| formula | symmetry | system | functional | remark | result |
|---|---|---|---|---|---|
| kyawthuite (BiSbO₄) | - | N-for-O substitution, Wyckoff position 8f (0.19, 0.46, 0.68) | r²SCAN with HSE06 band edges | - | luminescence band width at 300 K for capture of an electron by the defect with charge 0 0.63 eV |
| BaZn₃V₂O₈(OH)₂ | R-3m | vacancy on the H sublattice | r²SCAN with HSE06 band edges | further charges may be stable; By its imaginary polar vibration the perfect crystal would distort at 0 K, and these numbers are for the undistorted form | luminescence band width at 300 K for capture of an electron by the defect with charge 0 0.53 eV |
| Ca₂ZrO₄ | Pbam | Ca self-interstitial | r²SCAN with HSE06 band edges | further charges may be stable | photoluminescence linewidth at 300 K for recombination of a valence-band hole with the defect in charge state +1 0.61 eV |
| ZnGaAlO4 | Imma | Eu on Zn's site | r²SCAN with HSE06 band edges | - | photoluminescence linewidth at 300 K for recombination of a valence-band hole with the defect in charge state 0 0.60 eV |